Simulation summary

B8 magnesium telluride (biaxial ε_∥ = +3%, (0001) plane) was studied in r2SCAN meta-GGA, where its average electron effective mass equals 0.29 m0.
Na2HgBr2Cl2 (Cmmm) was studied in BEEF-vdW, where its average electron effective mass equals 0.42 m0.
SnGeTe2 (Pm) was studied in r2SCAN+rVV10, where its average electron effective mass equals 0.20 m0.
Cs2SSe2Si (C2/m, No. 12) was studied in r2SCAN+rVV10, where its average electron effective mass equals 1.50 m0.
AgGa2LiS4 (I-4, No. 82) was studied in r2SCAN+D3(BJ)-ATM, where its average electron effective mass equals 0.26 m0.
InLuOSe2 (P4/nmm, No. 129) was studied in r2SCAN+SOC (remark: doubtful), where its average electron effective mass equals 0.17 m0.
PbCuF4 (C2/m) was studied in LDA+U, where its average electron effective mass equals 1.74 m0.
Ca4O11Zr4 (Amm2, No. 38) was studied in r2SCAN meta-GGA, where its average electron effective mass equals 0.76 m0.
KLi2AsO4 (I-42m) was studied in r2SCAN meta-GGA, where its average electron effective mass equals 0.55 m0.
Within r2SCAN+rVV10, Br6CaKSc (P-31c, No. 163) is found to have an average electron effective mass of 24.00 m0.
Mohr's salt ((NH4)2Fe(SO4)2·6H2O) was studied in r2SCAN+U+rVV10, where its average electron effective mass equals 1.70 m0.
Ag2Cs2PuSe4 (C2/m, No. 12) was studied in r2SCAN+rVV10, where its average electron effective mass equals 6.60 m0.
Within r2SCAN meta-GGA, BaSr2Mg2O5 (C2/m) is found to have an average electron effective mass of 0.61 m0.
Within r2SCAN+D3(BJ)-ATM, ordered Hf0.25Ti0.75O2 (Immm, No. 71) (remark: doubtful) is found to have an average electron effective mass of 1.09 m0.
Within GGA-PBEsol, ordered Al0.5Ga0.5N (P3m1, No. 156) (-1.2% uniaxial deformation along [0001]) is found to have an average electron effective mass of 0.24 m0.
IrSeBr (Pmmn) was studied in HSE06+D3(BJ), where its average electron effective mass equals 0.23 m0.